DFT (r2SCAN) predicts that Ba$_{2}$F$_{5}$ (Ibam, No. 72) has a volume of 17 Å³/atom.
DFT-PBEsol gives PbHgSSe (P3m1) a volume of 28 Å³/atom.